Simulation summary

Task: estimate the DFT-LDA result for Ge4C (space group C2/m).
Answer: average DOS within approximately ±0.2 eV of the Fermi level 0.047 states/eV per atom

Q: What does GGA-PBEsol give for tetragonal MgIn₄Ga₄ (space group I4/mmm, No. 139) (remark: doubtful)?
A: The average DOS within approximately ±0.2 eV of the Fermi level is 0.377 states/eV per atom.

Q: What does rev-vdW-DF2 give for monoclinic ordered CuVSe₁.₅S₁.₅ (space group Pm, No. 6) (+1.5% uniaxial strain along [001])?
A: The average DOS within approximately ±0.2 eV of the Fermi level is 0.615 states/eV per atom, the energy difference ΔE with respect to the unstrained lattice is 1.123 meV per atom and the uniaxial stress (tension positive) is 1.240 GPa.

Task: estimate the MS2 result for tetragonal HfMoNb (space group P4/nmm, No. 129).
Answer: average DOS within approximately ±0.2 eV of the Fermi level 1.223 states/eV per atom

Q: What does GGA-PBEsol give for LiBa2NbO6 (space group Fm-3m) (remark: doubtful: a missing or small moment may come from starting with too little spin, or none)?
A: The average DOS within approximately ±0.2 eV of the Fermi level is 1.218 states/eV per atom.

Q: What does r²SCAN give for tetragonal HfGaAl (space group P4/nmm, No. 129)?
A: The average DOS within approximately ±0.2 eV of the Fermi level is 0.364 states/eV per atom, the Drude ħω_p (rms average over x, y and z) is 3.986 eV, the Drude plasma energy ħω_p along the c axis is 4.356 eV, the bulk resistivity × MFP, directional mean is 17.26 10⁻¹⁶ Ω m², the (ρλ)_ab is 18.89 10⁻¹⁶ Ω m² and the ρ0 × λ (∥ c) is 14.73 10⁻¹⁶ Ω m².

Q: What does HSE give for tetragonal FeRh₂In₃ (space group P4/mmm, No. 123) (remark: not the ground state)?
A: The average DOS within approximately ±0.2 eV of the Fermi level is 0.285 states/eV per atom, the spin polarisation near the Fermi level is 1.57 % and the maximum atom-resolved spin moment is 2.754 Bohr magnetons.

Task: estimate the GGA-PBEsol result for the (101) surface of CaCo2As2 (space group I4/mmm) (7.4 Å film).
Answer: average DOS within approximately ±0.2 eV of the Fermi level 0.595 states/eV per atom and maximum atom-resolved spin moment 0.000 Bohr magnetons

Q: What does GGA-PBEsol give for a rhombohedral La₄AsTe₃(10-10) slab (space group R-3m, No. 166) (3.8 Å film)?
A: The average DOS within approximately ±0.2 eV of the Fermi level is 1.048 states/eV per atom.

Q: What does HSE give for the (11-20) surface of Ba2Pt6GeAs (space group R-3m) (10.0 Å film)?
A: The average DOS within approximately ±0.2 eV of the Fermi level is 0.255 states/eV per atom.

Task: estimate the r2SCAN-L result for orthorhombic CaYCo₂Ga (space group Imm2, No. 44).
Answer: average DOS within approximately ±0.2 eV of the Fermi level 0.822 states/eV per atom

Task: estimate the WC result for tetragonal Sc₃RuCu₂ (space group P4/mmm, No. 123).
Answer: average DOS within approximately ±0.2 eV of the Fermi level 0.638 states/eV per atom

Task: estimate the vdW-DF result for orthorhombic Fe₃PtB₂ (space group Fmm2, No. 42).
Answer: average DOS within approximately ±0.2 eV of the Fermi level 0.535 states/eV per atom, spin polarisation near the Fermi level -23.76 % and maximum atom-resolved spin moment 2.258 Bohr magnetons

Q: What does DFT-LDA give for AuNi2Sn2 (space group Pmma)?
A: The average DOS within approximately ±0.2 eV of the Fermi level is 0.428 states/eV per atom.

Q: What does r2SCAN+rVV10 give for a tetragonal LaNiSiN(100) slab (space group P4/nmm, No. 129) (7.6 Å film)?
A: The average DOS within approximately ±0.2 eV of the Fermi level is 0.545 states/eV per atom.

Task: estimate the GGA-PBEsol result for tetragonal V₃Mo₅ (space group P4/mmm, No. 123) (-1.5% biaxial strain in the (001) plane, other dimensions held).
Answer: average DOS within approximately ±0.2 eV of the Fermi level 0.548 states/eV per atom, energy difference ΔE with respect to the unstrained lattice 12.40 meV per atom and average in-plane stress (tensile positive) -9.720 GPa